First-principles data

## Sr-Ca compound Sr$_{5}$Ca$_{2}$ [C2/c, #15]
r²SCAN results
cohesive energy per atom: 1.88 eV per atom
electronic density of states at the Fermi level N(E$_{F}$): 0.47 per eV per atom
band-structure Sommerfeld coefficient γ$_{band}$: 7.84 mJ/(mol K²)
volumetric mass density: 2.34 g/cm³